DFT results

r2SCAN+U predicts that Ba3NiO5 in I4/mcm has a unit cell volume of 612.0 Å³ and a number of atoms in the cell of 36.

DFT-r2SCAN predicts that rock-salt potassium bromide has a unit cell volume of 287.9 Å³, a number of formula units Z of 4 and a volume per atom of 35.99 Å³.